Ba$_2$OS [No. 166] by r²SCAN+rVV10 => cell volume V (hexagonal axes) 314.4 Å³, number of atoms in the cell 12
InBNSb [No. 160] by PBE+D3(BJ) => cell volume V (hexagonal axes, Z = 3) 209.8 Å³
Pd2CuIn [P4/mmm] by r2SCAN meta-GGA => cell volume V (Z = 1) 61.24 Å³
LaCuGa2 [R-3m] by AM05 => cell volume V (hexagonal axes) 242.4 Å³, number of formula units Z 3, volume per atom 20.20 Å³